DFT results

hybrid DFT (HSE06) predicts that the (100) surface of TiMo in Pmmn (6.6 Å film) (remark: doubtful: it includes the strain energy of another functional's geometry) has an E<sub>surf</sub> of 2.56 J/m2.

DFT (r2SCAN) gives CaPtSb in Pnma a DOS at E<sub>F</sub> with SOC of 0.42 per eV per atom.

DFT (r2SCAN) gives lanthanum rhodium gold arsenide (La<sub>2</sub>Rh<sub>4</sub>AuAs<sub>3</sub>) in No. 115 an optical reflectivity R at 450 nm of 48 %, an optical reflectivity R at 550 nm of 46 %, an optical reflectivity R at 633 nm of 49 % and an optical reflectivity R at 650 nm of 49 %.

SevenNet-l3i5 (machine-learned potential) predicts that SrTaNO<sub>2</sub> in No. 46 (-1.5% biaxial strain in the (001) plane) has a total energy per atom referenced to zero strain of 7.297 meV per atom and an avg. in-plane stress (+ = tension) of -5.829 GPa.

hybrid DFT (HSE06) predicts that cesium rubidium gold oxide (CsRbAu<sub>2</sub>O<sub>4</sub>) in No. 38 (at 2 GPa) has a lowest zone-centre optic mode frequency (negative when imaginary) of 57.38 cm⁻¹.

r²SCAN+U gives magnesium nickel platinum oxide (Mg<sub>3</sub>Ni<sub>3</sub>PtO<sub>8</sub>) in No. 166 a modulus of rigidity of 93.7 GPa, a Young's modulus E of 235 GPa, a Poisson's coefficient ν of 0.26, a crystallographic density D<sub>x</sub> of 6.32 g/cc, a bulk modulus of 161 GPa and an elastic anisotropy (universal index) of 0.00.

hybrid DFT (HSE06) gives interstitial As in As2O5 in P212121 (remark: further charges may be stable) a (+3/+2) CTL above the VBM of 2.36 eV, a (+3/+2) CTL below the CBM of 1.41 eV, a (+2/+1) CTL above the VBM of 2.68 eV, a (+2/+1) CTL below the CBM of 1.09 eV, a (+1/0) CTL above the VBM of 3.70 eV and a (+1/0) CTL below the CBM of 0.07 eV.

r²SCAN+U gives zinc manganite(110) in No. 141 (terminated by half a plane of Zn over 2 O) an E<sub>surf</sub> of 1.31 J/m2.

vdW-DF2 gives rhombohedral Ba<sub>2</sub>BiSbO<sub>6</sub> (+1% biaxial strain in the (0001) plane) a calculated lowest direct band-gap energy E<sub>dir</sub> of 2.211 eV.

DFT (r2SCAN) gives potassium silver carbonate in No. 73 a highest polar longitudinal optical phonon frequency of 1559 cm⁻¹.

DFT (r2SCAN) gives the (011) surface of Rh6Zn5Si in Immm (ending in Zn over Rh, Zn and Rh and, on the other side, ending in Rh over Zn) a γ<sub>avg</sub> of 2.14 J/m2 and an average of the principal surface stresses (mean of both faces, tension positive) of 1.5 N/m.

DFT (r2SCAN) gives Ru2AlP in P4/mmm a density of states at the Fermi level of 0.16 per eV per atom.

DFT (r2SCAN) gives 2H-YCuO2 in P63/mmc (remark: without LO-TO splitting) a maximum zone-center phonon frequency (no LO-TO splitting) of 733 cm⁻¹.

r²SCAN with HSE06 band edges predicts that the point defect Ce<sub>Ga</sub> in gallium aluminum oxide (Ga<sub>3</sub>AlO<sub>6</sub>) in No. 2 (site 2i at 0.08 0.32 0.19, in the growth that favours it most) has a defect formation energy with E<sub>F</sub> halfway between the VBM and CBM of 1.25 eV.

r²SCAN+U predicts that LiFeSe<sub>4</sub>O<sub>10</sub> in No. 30 has a mean atoms-in-molecules (AIM) charge on Li of 0.92 e, a mean atoms-in-molecules (AIM) charge on Fe of 2.01 e, a mean atoms-in-molecules (AIM) charge on Se of 2.11 e and a mean atoms-in-molecules (AIM) charge on O of -1.14 e.

DFT (r2SCAN) gives scheelite-type SrMoO4 in I41/a a frequency of the highest phonon mode of 917 cm⁻¹, a highest zone-center longitudinal optical phonon frequency of 917 cm⁻¹, a mean vibrational frequency of 359 cm⁻¹, a Debye temperature θ<sub>D</sub> from the average phonon frequency of 690 K, a largest gap in the phonon spectrum of 376 cm⁻¹ and a zero-point energy of 66.9 meV per atom. When it is measured, the Debye temperature is 252 K (scheelite, from elastic constants).